[r2SCAN+U] CoO7Sr3Ta (No. 41): number of 3d electrons per cobalt atom in filled states = 6.8, normalized first moment of the occupied Co 3d projected density of states about the VBM = -4.80 eV, number of 5d electrons per tantalum atom in filled states = 2.4, normalized first moment of the occupied Ta 5d projected density of states about the VBM = -5.20 eV, number of 2p electrons per oxygen atom in filled states = 5.1, normalized first moment of the occupied O 2p projected density of states about the VBM = -3.06 eV